Computed values

crystal, space group, theory, result
Ta3Nb, Cmcm, PET-OMat-S (machine-learned potential), unit cell volume 292.4 Å³; number of formula units Z 4; volume per atom 18.28 Å³
trigonal SiGe, "P-3m1, trigonal", GFN1-xTB (tight binding), conventional cell volume 184.7 Å³; number of formula units Z 4; volume per atom 23.08 Å³
D022 TaPd3, I4/mmm, PET-OMat-S (machine-learned potential), conventional cell volume 124.6 Å³; number of formula units Z 2; volume per atom 15.58 Å³
tetragonal Pb3Zr2O7, "I4/mmm, tetragonal", r2SCAN meta-GGA, volume of the unit cell 363.5 Å³; number of atoms in the cell 24; volume per atom 15.15 Å³
monoclinic KNi3CrO8, "Cm, monoclinic", r2SCAN meta-GGA, cell volume V (Z = 2) 260.3 Å³
Ti3AlN, Pm-3m, DFT (PBEsol), volume of the conventional unit cell 68.22 Å³; number of atoms in the cell 5; volume per atom 13.64 Å³
tetragonal Cs4TaNb3N8, "P-4, tetragonal", SevenNet-l3i5 (machine-learned potential), cell volume (16 atoms) 352.1 Å³
CaGe2, P42/mnm, r2SCAN meta-GGA, unit-cell volume 196.3 Å³; number of formula units Z 2; volume per atom 32.72 Å³
NaLi3ZnTeO6, C2, r2SCAN meta-GGA, unit-cell volume (24 atoms) 238.6 Å³; volume per atom 9.940 Å³
tetragonal Ca2Au3InGa4, "P-4m2, tetragonal", PET-OMat-S (machine-learned potential), unit cell volume 215.0 Å³; number of formula units Z 1
orthorhombic CrB (chromium monoboride), "Pnma, orthorhombic", MACE-MPA-0 (machine-learned potential), volume of the unit cell (Z = 4) 66.92 Å³
cubic Ta2MoCo, "Fm-3m, cubic", PET-OMat-S (machine-learned potential), unit-cell volume 250.8 Å³; number of formula units Z 4